Simulation summary

According to r²SCAN, 1:2 ordered perovskite Ta2MgBa3O9 has a cell volume of 205.3 Å³ and a number of formula units Z of 1.

According to HSE06, Hf2CN4 (P-3m1) has a cell volume (7 atoms) of 86.13 Å³.

According to HSE06, Ag2LiSi (Fm-3m, No. 225) has a cell volume (Z = 4) of 245.2 Å³.

At the SevenNet-0 (machine-learned potential) level, Pb3Se4 (Pbam, No. 55) shows a cell volume of 441.3 Å³ and a number of atoms in the cell of 14.

According to r²SCAN, Ba8ZnSn2 (C2/m) has a cell volume (Z = 2) of 1011 Å³.

According to r²SCAN, ZnHg3CdMgTe6 (P1, No. 1) has a cell volume of 407.1 Å³ and a number of atoms in the cell of 12.

According to PBE, cubic Laves phase V2Zr has a cell volume (24 atoms) of 398.1 Å³.

At the r²SCAN level, CsLu2F8 (Cmmm) shows a cell volume of 334.4 Å³ and a number of atoms in the cell of 22.

According to PBEsol, Al2GaLuO6 (R3, No. 146) has a cell volume (hexagonal axes) of 301.6 Å³ and a number of formula units Z of 3.

According to PET-MAD-S 1.6 (machine-learned potential), In3Al2Sb5 (C2/m) has a cell volume (20 atoms) of 523.2 Å³.

At the PBEsol level, Be2LiKSb2 (P-3m1, No. 164) shows a cell volume of 127.2 Å³ and a number of formula units Z of 1.

At the r²SCAN level, ordered Hf0.5Zr0.5 (P-6m2, No. 187) shows a cell volume (2 atoms) of 45.73 Å³ and a volume per atom of 22.86 Å³.

According to r²SCAN, Tl3MnCl5 (I4/mcm) has a cell volume (Z = 4) of 1037 Å³.

According to PBEsol, Cu4NiSi2S7 (C2) has a cell volume of 475.6 Å³ and a number of formula units Z of 2.

At the PBEsol level, AlTi4Ge (I422, No. 97) shows a cell volume of 193.8 Å³ and a number of atoms in the cell of 12.

At the r²SCAN+D3 level, Pb5Ge3O11 (P3, No. 143) shows a cell volume (57 atoms) of 961.0 Å³ and a volume per atom of 16.86 Å³.

According to r²SCAN, WSn3O8 (Immm, No. 71) has a cell volume (24 atoms) of 289.3 Å³.

At the PET-OMat-S+D3(BJ) (machine-learned potential) level, cinnabar (HgS) (P3_221, No. 154) shows a cell volume (6 atoms) of 142.1 Å³ and a volume per atom of 23.69 Å³.

According to SevenNet-l3i5 (machine-learned potential), Na2MnCl4 (Pbam) has a cell volume of 324.8 Å³ and a number of formula units Z of 2.

According to r²SCAN+rVV10, ScSbTe3 (Pnma, No. 62) has a cell volume of 649.0 Å³ and a number of formula units Z of 4.

At the LDA level, YLa (P-6m2) shows a cell volume of 62.58 Å³, a number of atoms in the cell of 2 and a volume per atom of 31.29 Å³.

At the PW91 level, Li18Si5Ge3 (P3m1, No. 156) shows a cell volume of 402.1 Å³, a number of formula units Z of 1 and a volume per atom of 15.47 Å³.

According to PBEsol, Al5RuW2 (P4/mmm, No. 123) has a cell volume of 117.7 Å³ and a number of atoms in the cell of 8.

At the PBEsol level, SiTe2 (I-42d, No. 122) shows a cell volume of 385.7 Å³ and a number of formula units Z of 4.